DFT (PBEsol) predicts that CuRu2Sc3 (#123) has a lowest zone-center optical phonon frequency (negative if imaginary) of 95.98 1/cm, a phonon-limited basal-plane resistivity at room temperature of 10.91 μΩ-cm, a c-axis resistivity due to electron-phonon scattering at room temperature of 7.953 μΩ-cm, a λe-ph of 0.217 and an electron mean free path at room temperature of 13.47 nm.
DFT (r2SCAN) gives InGaAl4N3P3 (Cm) (-3% uniaxial strain along [100]) a lowest zone-center optical phonon frequency (negative if imaginary) of 97.25 1/cm.
SevenNet-l3i5 (machine-learned potential) predicts that Pt3Ag2 (P-3m1) has a lowest zone-center optical phonon frequency (negative if imaginary) of 28.08 1/cm.
DFT (PBEsol) gives Au2CdSeSnTe3 (#8) a lowest zone-center optical phonon frequency (negative if imaginary) of 11.07 1/cm.
PET-MAD-S 1.6 (machine-learned potential) predicts that AsCa2H (#164) has a lowest zone-center optical phonon frequency (negative if imaginary) of -419.2 1/cm.
DFT (PBEsol) gives P2W (#12) (uniaxially strained by +3% along [100]) a lowest zone-center optical phonon frequency (negative if imaginary) of 125.1 1/cm.
r²SCAN+D3(BJ) predicts that tetragonal CHN (I4mm) (at 3 GPa) has a lowest zone-center optical phonon frequency (negative if imaginary) of 284.2 1/cm.
DFT (r2SCAN) gives Ga2GdIr2 (#139) (uniaxially strained by -2% along [001]) a lowest zone-center optical phonon frequency (negative if imaginary) of 86.21 1/cm.
r²SCAN+D3(BJ) predicts that AgAuS2 (#12) (uniaxial strain ∥ [100]: +2%, transverse dimensions constant) has a lowest zone-center optical phonon frequency (negative if imaginary) of 40.01 1/cm.
DFT (PBEsol) predicts that InGa5Sb6 (P3m1) (-3% biaxial strain in the (10-10) plane, other dimensions held) (remark: doubtful: differences from other cells or methods may come from unequal k-meshes, smearings or other settings) has a lowest zone-center optical phonon frequency (negative if imaginary) of 19.90 1/cm.
PET-OMat-S (machine-learned potential) gives Pd8Te (#139) (uniaxially strained by +1% along [001]) a lowest zone-center optical phonon frequency (negative if imaginary) of 57.51 1/cm.
DFT (r2SCAN) predicts that K2MgH3F (Immm) (-1% biaxial strain in the (001) plane) has a lowest zone-center optical phonon frequency (negative if imaginary) of 115.2 1/cm, a one-third of the trace of the high-frequency dielectric tensor of 2.630 and a direction-averaged n(0) of 1.622.
DFT (PBEsol) predicts that double perovskite AlH6K2Li (at 1.5 gigapascals) has a lowest zone-center optical phonon frequency (negative if imaginary) of 163.5 1/cm, a one-third of the trace of the high-frequency dielectric tensor of 3.733, a direction-averaged n(0) of 1.932 and a birefringence (ne − no) of 0.000.
DFT (r2SCAN) predicts that AuO3Ta (#167) (at the lattice parameters of AgTaO3) (remark: doubtful: two programs disagree under PBEsol) has a lowest zone-center optical phonon frequency (negative if imaginary) of -50.89 1/cm.
HSE06+D3(BJ) predicts that C5H4N2O2 (#11) has a lowest zone-center optical phonon frequency (negative if imaginary) of 35.14 1/cm.
DFT (PBEsol) gives Ta4Mn (I4/m) a lowest zone-center optical phonon frequency (negative if imaginary) of 120.9 1/cm.
DFT (PBEsol) predicts that TaTiW4 (#65) has a lowest zone-center optical phonon frequency (negative if imaginary) of 143.8 1/cm.
DFT (PBEsol) predicts that MnCoRhSn (Pmmm) has a lowest zone-center optical phonon frequency (negative if imaginary) of 117.2 1/cm.
PET-MAD-S 1.6 (machine-learned potential) gives chalcopyrite ZnSnAs2 (I-42d) (-0.5% biaxial strain in the (001) plane) a lowest zone-center optical phonon frequency (negative if imaginary) of 71.53 1/cm.
rVV10 predicts that MnNiPdSe6 (#149) (remark: not the ground state) has a lowest zone-center optical phonon frequency (negative if imaginary) of 83.60 1/cm.
DFT (r2SCAN) gives FGeLaN2 (#63) (uniaxially strained by -1.6% along [100]) a lowest zone-center optical phonon frequency (negative if imaginary) of 57.96 1/cm.
PET-OMat-S (machine-learned potential) gives SeSn3Te6Zn4 (#12) a lowest zone-center optical phonon frequency (negative if imaginary) of -85.19 1/cm.
DFT (PBEsol) predicts that LaPt4Al3 (R-3m) has a lowest zone-center optical phonon frequency (negative if imaginary) of 67.09 1/cm.
DFT (PBEsol) gives ThCr2Si2-type As2LaNi2 (+0.75% biaxial strain parallel to (001)) a lowest zone-center optical phonon frequency (negative if imaginary) of -33.34 1/cm.
PET-MAD-S 1.6 (machine-learned potential) predicts that C3Nb2Ta (#71) has a lowest zone-center optical phonon frequency (negative if imaginary) of 56.81 1/cm.
DFT (PBEsol) gives C3Ru2Ti2 (#12) a lowest zone-center optical phonon frequency (negative if imaginary) of 170.6 1/cm.
MACE-MPA-0 (machine-learned potential) gives Mn2S4Sn (#65) (shear strain of +2.25% between the [010] and [100] directions) a lowest zone-center optical phonon frequency (negative if imaginary) of 71.19 1/cm.
PET-OMAD-S (machine-learned potential) gives Ge6Se5Te (#12) a lowest zone-center optical phonon frequency (negative if imaginary) of -85.30 1/cm.
DFT (r2SCAN) predicts that HgSc2Se2Te2 (#5) (+3% biaxial strain parallel to (001)) has a lowest zone-center optical phonon frequency (negative if imaginary) of 19.15 1/cm, a one-third of the trace of the high-frequency dielectric tensor of 6.971 and a direction-averaged n(0) of 2.640.
PET-MAD-S 1.6 (machine-learned potential) predicts that Ag2GaInO4 (#164) has a lowest zone-center optical phonon frequency (negative if imaginary) of 26.03 1/cm, a κl,avg (300 K) of 10.52 W/(m·K), a 300 K lattice thermal conductivity (LTC) transverse to the c axis of 10.35 W/(m·K), a c-axis phonon thermal conductivity κph at room temperature of 10.85 W/(m·K) and an average lattice thermal conductivity of the isotopically pure crystal at room temperature of 10.58 W/(m·K).
DFT (r2SCAN) predicts that ScBiS3 (R3c) (-1.6% uniaxial strain along [1-100]) has a lowest zone-center optical phonon frequency (negative if imaginary) of 51.88 1/cm.
DFT (PBEsol) predicts that MnP-type NiSi (+1% biaxial strain parallel to (100)) has a lowest zone-center optical phonon frequency (negative if imaginary) of 151.0 1/cm.